Computed values

Formula & Symmetry & Theory & Result \\
\hline
lanthanum cobalt carbide La$_4$CoC & P2/m & r2SCAN+rVV10 & atomization energy per atom 4.98 eV/atom; mass density 5.99 g/cc \\
GaTa$_4$Te$_4$S$_4$ & F$\bar{4}$3m & r2SCAN+rVV10 & atomization energy per atom 5.32 eV/atom; mass density 7.49 g/cc; formation energy with SOC -0.799 eV/atom \\
sodium thallium neptunium sulfide NaTlNpS$_3$ & P2$_1$/m & r2SCAN+rVV10 & atomization energy per atom 4.35 eV/atom; mass density 6.21 g/cc; formation energy with SOC -1.380 eV/atom \\
thallium iridium fluoride TlIrF$_6$ & R$\bar{3}$m & r²SCAN & atomization energy per atom 3.64 eV/atom; mass density 6.55 g/cc; formation energy with SOC -1.837 eV/atom \\